{"compound": "Be2CdZn2Se5", "space_group": "R3m", "system": "neutral Cd vacancy, 40-atom cell, from the pure elements", "method": "r2SCAN meta-GGA", "remark": "doubtful", "formation enthalpy [eV]": 2.62}
{"compound": "ThIrAl", "space_group": "P-62m", "system": "neutral Al-site vacancy, Al-rich", "method": "r2SCAN meta-GGA", "formation enthalpy [eV]": 2.34}
{"compound": "AuCu7", "space_group": "Fm-3m", "system": "neutral Au-site vacancy, 32-atom cell, Cu-rich", "method": "PET-MAD-S 1.6 (machine-learned potential)", "formation enthalpy [eV]": 1.49}
{"compound": "ScAsS", "space_group": "Pnma", "system": "neutral Sc-site vacancy, Sc-rich", "method": "r2SCAN meta-GGA", "formation enthalpy [eV]": 5.64}
{"compound": "pentlandite-type Co8RuS8", "system": "neutral Co-site vacancy, Co-rich", "method": "r2SCAN meta-GGA", "formation enthalpy [eV]": 0.61}
{"compound": "ZrHgS2", "space_group": "R-3m", "system": "neutral Hg-site vacancy, 28-atom cell, from the pure elements", "method": "PET-OMat-S (machine-learned potential)", "remark": "doubtful: it relaxed to a cell whose proportions differ from the given one's by over 8%", "formation enthalpy [eV]": 0.07}
{"compound": "ZrRhSn", "space_group": "P-62c", "system": "neutral Rh-site vacancy, site 2b at 0 0 0.25, Rh-rich", "method": "r2SCAN meta-GGA", "formation enthalpy [eV]": 2.13}
{"compound": "CuRhSiS4", "space_group": "Imma", "system": "neutral Rh-site vacancy, 56-atom cell, from the pure elements", "method": "DFT-LDA", "remark": "doubtful: it includes the strain energy of another functional's geometry", "formation enthalpy [eV]": 4.02}